First-principles data

1. tetragonal Bi3BaO4SeBr [P4/nmm]: r2SCAN cell volume 416.4 Å³, number of atoms in the cell 20
2. rhombohedral TaTiC2 [R-3m]: SevenNet-0 (machine-learned potential) unit cell volume (hexagonal axes, Z = 3) 128.6 Å³
3. tetragonal V5NbC4 [P4/m]: PBEsol volume of the conventional unit cell (Z = 1) 95.88 Å³
4. body-centered cubic gold: EAM (force field) cell volume 34.51 Å³, number of atoms in the cell 2
5. trigonal In3GdYb2 [P-3m1]: r2SCAN cell volume V (6 atoms) 160.9 Å³
6. Ag2SbInSe4 [Ama2]: PBEsol unit cell volume (Z = 4) 911.3 Å³
7. orthorhombic CuCo [Pmm2]: PBEsol conventional cell volume (6 atoms) 65.64 Å³
8. trigonal PbSn2Si [P3m1]: PET-OMAD-S (machine-learned potential) unit cell volume 256.8 Å³, number of atoms in the cell 8, volume per atom 32.10 Å³
9. cubic Mn3Ge [Pm-3n]: HSE06 (remark: doubtful) volume of the unit cell (Z = 2) 131.0 Å³
10. tetragonal Ni5FeMn4 [P4/mmm]: r2SCAN conventional cell volume 122.0 Å³, number of formula units Z 1, volume per atom 12.20 Å³
11. triclinic V2Te2O7F2 [P-1]: r2SCAN+U+rVV10 unit-cell volume (Z = 1) 165.4 Å³
12. hexagonal Ta4SrO11 [P6322]: HSE06 volume of the unit cell 417.6 Å³, number of formula units Z 2
13. hexagonal In3Au3Pd2 [P-62m]: r2SCAN+rVV10 unit cell volume 144.9 Å³, number of formula units Z 1
14. monoclinic Al4In2P3As3 [Cm]: r2SCAN volume of the conventional unit cell 559.0 Å³, number of atoms in the cell 24
15. 4H-Cu [P63/mmc]: SevenNet-l3i5 (machine-learned potential) unit-cell volume (4 atoms) 47.14 Å³
16. NaCu2PSe4 [I-42m]: PBEsol unit cell volume (Z = 2) 350.4 Å³, volume per atom 21.90 Å³